First-principles data

- CrBr3 (chromic bromide) (R-3): DFT-LDA unit cell volume (hexagonal axes, 24 atoms) 583.9 Å³, volume per atom 24.33 Å³
- YAuSnS3 (Cmcm): PET-MAD-S 1.6+D3(BJ) (machine-learned potential) unit cell volume 570.9 Å³, number of formula units Z 4
- TaNbZn2 (P4/mmm): PET-OMat-S (machine-learned potential) volume of the unit cell 64.70 Å³, number of formula units Z 1
- defect chalcopyrite ZnGa2Se4 (I-4): r2SCAN+rVV10 volume of the unit cell 332.8 Å³, number of formula units Z 2